DFT (r2SCAN) gives SrMg3Cu2 (P6/mmm) (on the lattice of SrMg3Ag2) a resistivity times mean free path, ρλ (along c) of 9.843 10⁻¹⁶ Ω m².
DFT-PBEsol gives Pt2LaSi2 (No. 139) a resistivity times mean free path, ρλ (along c) of 9.940 10⁻¹⁶ Ω m².
DFT (r2SCAN) predicts that AlRhSr2 (No. 160) has a resistivity times mean free path, ρλ (along c) of 24.66 10⁻¹⁶ Ω m².
DFT (r2SCAN) predicts that Ga2Ag2La (No. 139) has a resistivity times mean free path, ρλ (along c) of 9.243 10⁻¹⁶ Ω m².
DFT (r2SCAN) gives InBa2 (No. 140) a resistivity times mean free path, ρλ (along c) of 23.56 10⁻¹⁶ Ω m².
DFT-PBEsol predicts that CuZnLaCa (No. 156) has a resistivity times mean free path, ρλ (along c) of 21.99 10⁻¹⁶ Ω m², a Poisson's ratio (Hill average) of 0.302, a longitudinal speed of sound in a polycrystal of 3.945 km/s, a transverse speed of sound in a polycrystal of 2.100 km/s and an elastic Debye temperature of 237.9 K.